According to SevenNet-0 (machine-learned potential), TiW2RuN2 (Imm2) has a unit cell volume (Z = 2) of 144.5 Å³.

According to HSE06, Ba3Ta6Si4O26 (P-62m) has a unit cell volume of 547.6 Å³ and a number of atoms in the cell of 39.

According to r2SCAN, YBi3O2S4 (Cm) has a unit cell volume of 424.1 Å³, a number of formula units Z of 2 and a volume per atom of 21.21 Å³.

At the r2SCAN level, CsRbPb2I6 (Pmn21) shows a unit cell volume of 908.5 Å³ and a number of atoms in the cell of 20.

At the r2SCAN level, PtCoNiAl3 (P4mm) shows a unit cell volume of 74.78 Å³ and a number of formula units Z of 1.

According to r2SCAN, Y10Sn3Te3 (P-62m) has a unit cell volume (Z = 1) of 446.9 Å³.

According to MACE-MPA-0 (machine-learned potential), HfTi2Co2Li3 (Ama2) has a unit cell volume (32 atoms) of 502.5 Å³.

At the PBE level, TiVO4 (Cmmm) shows a unit cell volume (12 atoms) of 124.2 Å³.

According to PBE, YMg3Si2 (P6/mmm) has a unit cell volume (Z = 1) of 124.4 Å³ and a volume per atom of 20.74 Å³.

According to r2SCAN, cubic strontium fluoride has a unit cell volume of 194.2 Å³, a number of formula units Z of 4 and a volume per atom of 16.18 Å³.

According to r2SCAN, WMnB (P4/m) has a unit cell volume (12 atoms) of 133.1 Å³ and a volume per atom of 11.09 Å³.

At the rVV10 level, CoTeCl (C2/m) shows a unit cell volume (Z = 4) of 263.5 Å³.

According to LDA, Ag7Pb (Fm-3m) has a unit cell volume (Z = 4) of 549.9 Å³.

At the MACE-MPA-0 (machine-learned potential) level, NbAgCo2Ni2 (Imm2) shows a unit cell volume (12 atoms) of 154.4 Å³ and a volume per atom of 12.87 Å³.

According to PBE, rhombohedral antimony (R-3m) has a unit cell volume (hexagonal axes, 6 atoms) of 194.6 Å³ and a volume per atom of 32.43 Å³.

According to HSEsol, ilmenite-type zinc metatitanate (R-3) has a unit cell volume (hexagonal axes, Z = 6) of 301.2 Å³.